DFT results

Y5MgRu4 (P4/mmm, tetragonal) | r²SCAN | DOS(EF): 0.57 per eV per atom
Au2Si (Pna2_1, orthorhombic) | r²SCAN | DOS(EF): 0.25 per eV per atom
LaNi2Si3 (I4/mmm, tetragonal) | r²SCAN | DOS(EF): 0.51 per eV per atom
pentlandite-type Co8RhS8 | r²SCAN | DOS(EF): 0.27 per eV per atom
TiNi2Pd6 (C2/m) | r²SCAN | DOS(EF): 0.80 per eV per atom
La4Ru2Zn3 (C2/m) | r²SCAN | DOS(EF): 0.71 per eV per atom
Ba2Ti2Fe2As4O (I4/mmm, tetragonal) | r²SCAN | DOS(EF): 0.38 per eV per atom
La2Co3Al9 (C2/c) | r²SCAN | DOS(EF): 0.50 per eV per atom